Compound	Space group	Functional	Remark	Formation energy [eV/atom]
orthorhombic Ta2V3 intermetallic	Fmmm	DFT-r2SCAN	-	0.05
monoclinic Pb2LaNbO6 (lead lanthanum niobium oxide)	C2/m	revTPSS	doubtful: it includes the strain energy of another functional's geometry	-2.18
MnAu2	I4/mmm	DFT-r2SCAN	-	-0.30
orthorhombic CuGaSeS	I2_12_12_1	DFT-r2SCAN	-	-0.65